DFT results

crystal, space group, theory, result
Mg30NiCoO32, P4/mmm, r²SCAN+U, energy offset ΔE to the next same-spin valence band 0.00 eV; magnitude of the VBM offset between spin channels 0.07 eV
NiFe(PO4)2, R3, r²SCAN+U, energy offset ΔE to the next same-spin valence band 0.03 eV
KZnPuO5, C2/c, r2SCAN, energy offset ΔE to the next same-spin valence band 0.10 eV
CeLa₂Li₃S₆, C2/m, r2SCAN, energy offset ΔE to the next same-spin valence band 1.89 eV; magnitude of the VBM offset between spin channels 1.86 eV
NaCmPo₂, R-3m, r²SCAN+rVV10, energy offset ΔE to the next same-spin valence band 0.01 eV
CsPbMgCl6, P312, r²SCAN+rVV10, energy offset ΔE to the next same-spin valence band 1.17 eV
BeCoI₄, I-4, r²SCAN+U+rVV10, energy offset ΔE to the next same-spin valence band 0.04 eV
KNa2PuI6, R3, r²SCAN+rVV10, energy offset ΔE to the next same-spin valence band 0.17 eV; magnitude of the VBM offset between spin channels 0.96 eV
NaO₄PdSn, Imma, r2SCAN, energy offset ΔE to the next same-spin valence band 0.07 eV
Br₁₂Cs₄Ge₃Mn, Im-3m, r²SCAN+U+rVV10, energy offset ΔE to the next same-spin valence band 0.49 eV
LaMoO₄, Cmcm, r²SCAN+U, energy offset ΔE to the next same-spin valence band 0.10 eV
Cs₄F₁₂Mn₂Pd, I4₁/amd, r²SCAN+U, energy offset ΔE to the next same-spin valence band 0.00 eV
Sr2Cu3O5, Immm, r2SCAN, energy offset ΔE to the next same-spin valence band 0.04 eV
AlS₄Se₄Ti₄, F-43m, r2SCAN, energy offset ΔE to the next same-spin valence band 0.03 eV
C13H14CuN4O2S, P-1, r²SCAN+rVV10, energy offset ΔE to the next same-spin valence band 0.05 eV
F₆LiPbTi, Cc, r²SCAN+U, energy offset ΔE to the next same-spin valence band 0.00 eV